crystal & space group & functional & linear specific heat coefficient γ [mJ/(mol K²)] \\
\hline
ZrNiAs & Cmcm, no. 63 & PBEsol+DMFT & 6.150 \\